r²SCAN gives Zr$_{5}$RuSb$_{3}$ (P6$_{3}$/mcm, No. 193) a main component V$_{zz}$ of the EFG tensor at Ru of -14.6 ×10²¹ V/m², a η of the EFG at Ru of 0.00, a magnitude of C$_{Q}$(Ru) of 162 MHz, a highest-frequency Ru NQR line of 48.6 MHz, a main component V$_{zz}$ of the EFG tensor at Sb of 6.65 ×10²¹ V/m² and a η of the EFG at Sb of 0.78. r²SCAN predicts that CaAl2 (Imma) has a main component V$_{zz}$ of the EFG tensor at Ca of 0.85 ×10²¹ V/m², a η of the EFG at Ca of 0.55, a magnitude of C$_{Q}$(Ca) of 0.842 MHz, a highest-frequency Ca NQR line of 0.175 MHz, a main component V$_{zz}$ of the EFG tensor at Al of 0.99 ×10²¹ V/m² and a η of the EFG at Al of 0.32. r²SCAN gives ordered Hf$_{2.5}$Zr$_{0.5}$N$_{2}$ (C2/m, No. 12) a main component V$_{zz}$ of the EFG tensor at Zr of -4.55 ×10²¹ V/m², a η of the EFG at Zr of 0.18, a magnitude of C$_{Q}$(Zr) of 19.3 MHz and a highest-frequency Zr NQR line of 5.77 MHz. r²SCAN predicts that Rh$_{5}$Zn$_{2}$Al (I4/mmm, No. 139) has a main component V$_{zz}$ of the EFG tensor at Zn of -0.96 ×10²¹ V/m², a η of the EFG at Zn of 0.00, a magnitude of C$_{Q}$(Zn) of 2.82 MHz, a highest-frequency Zn NQR line of 0.847 MHz, a main component V$_{zz}$ of the EFG tensor at Al of -0.45 ×10²¹ V/m² and a η of the EFG at Al of 0.00. r²SCAN predicts that GaPO4 (I-4) has a main component V$_{zz}$ of the EFG tensor at Ga of 0.67 ×10²¹ V/m², a η of the EFG at Ga of 0.00, a magnitude of C$_{Q}$(Ga) of 2.77 MHz, a highest-frequency Ga NQR line of 1.39 MHz, a main component V$_{zz}$ of the EFG tensor at P of -0.152 ×10²¹ V/m² and a η of the EFG at P of 0.00. r²SCAN gives Zr2CoH5 (P4/ncc) a main component V$_{zz}$ of the EFG tensor at Zr of -1.28 ×10²¹ V/m², a η of the EFG at Zr of 0.59, a magnitude of C$_{Q}$(Zr) of 5.45 MHz, a highest-frequency Zr NQR line of 1.54 MHz, a main component V$_{zz}$ of the EFG tensor at Co of 0.09 ×10²¹ V/m² and a η of the EFG at Co of 0.00. r²SCAN predicts that Sc$_{3}$NbPt$_{12}$ (P4/mmm, No. 123) has a main component V$_{zz}$ of the EFG tensor at Nb of -0.70 ×10²¹ V/m², a η of the EFG at Nb of 0.00, a magnitude of C$_{Q}$(Nb) of 5.41 MHz and a highest-frequency Nb NQR line of 0.901 MHz. r²SCAN predicts that Ba2LaRh4Sb3 (P-4m2) has a main component V$_{zz}$ of the EFG tensor at Ba of -6.82 ×10²¹ V/m², a η of the EFG at Ba of 0.55, a magnitude of C$_{Q}$(Ba) of 38.9 MHz, a highest-frequency Ba NQR line of 20.4 MHz, a main component V$_{zz}$ of the EFG tensor at La of 24.4 ×10²¹ V/m² and a η of the EFG at La of 0.00.